Computed values

| compound | symmetry | system | theory | result |
|---|---|---|---|---|
| Pd2Co5NiGe4 | Fmm2 | - | SevenNet-0 (machine-learned potential) | lowest Γ-point phonon frequency excluding acoustic modes (imaginary reported as negative) 31.66 cm-1 |
| La2Zr2O7 | Fd-3m | H substituting for O (next to 4 La), 1 in 28 | HSE06 | cell parameter a 10.75 Å; avg. dopant–NN distance (4 neighbors) 2.361 Å; change in cell volume per atom -0.947 % |
| rhombohedral Mg₈Sr₃Na | R3m | - | r2SCAN | mean imaginary part of the interband dielectric function from 800 to 2500 nm 38 |
| cubic Rh₃Co | Pm3̄m | - | r2SCAN | net magnetization 0.94 μB per atom |